[HSE06 + SOC] Al2GeO4F2 (Pnma), electrons: highest power factor over relaxation time (600 K) = 7.7 ×10¹⁰ W/(m K² s), highest power factor over relaxation time (900 K) = 14 ×10¹⁰ W/(m K² s)
[r2SCAN + SOC] BaAl4S7 (Pmn21), electrons: highest power factor over relaxation time (600 K) = 23 ×10¹⁰ W/(m K² s), highest power factor over relaxation time (900 K) = 37 ×10¹⁰ W/(m K² s)
[HSE06 + SOC] diyttrium trisulfide (Pnma, orthorhombic), mobile holes (h⁺): highest power factor over relaxation time (300 K) = 5.7 ×10¹⁰ W/(m K² s), highest power factor over relaxation time (600 K) = 13 ×10¹⁰ W/(m K² s), highest power factor over relaxation time (900 K) = 18 ×10¹⁰ W/(m K² s)
[HSE06 + SOC] KNaSO4 (P3m1), electrons: highest power factor over relaxation time (300 K) = 3.1 ×10¹⁰ W/(m K² s), highest power factor over relaxation time (600 K) = 8.6 ×10¹⁰ W/(m K² s), highest power factor over relaxation time (900 K) = 15 ×10¹⁰ W/(m K² s)
[HSE06 + SOC] octalithium silicate (P63cm, hexagonal), n-type carriers: highest power factor over relaxation time (900 K) = 17 ×10¹⁰ W/(m K² s)
[HSE06 + SOC] Sr2TiO3F2 (P4/nmm, tetragonal), mobile holes (h⁺): highest power factor over relaxation time (300 K) = 7.6 ×10¹⁰ W/(m K² s), highest power factor over relaxation time (600 K) = 15 ×10¹⁰ W/(m K² s), highest power factor over relaxation time (900 K) = 21 ×10¹⁰ W/(m K² s)
[r2SCAN + SOC] SrMgGe2O6 (C2/c, monoclinic), n-type carriers: highest power factor over relaxation time (300 K) = 2.6 ×10¹⁰ W/(m K² s), highest power factor over relaxation time (600 K) = 7.2 ×10¹⁰ W/(m K² s), highest power factor over relaxation time (900 K) = 13 ×10¹⁰ W/(m K² s)
[HSE06 + SOC] BaSbSe2F (P-1), electrons: highest power factor over relaxation time (300 K) = 7.7 ×10¹⁰ W/(m K² s), highest power factor over relaxation time (600 K) = 25 ×10¹⁰ W/(m K² s), highest power factor over relaxation time (900 K) = 46 ×10¹⁰ W/(m K² s)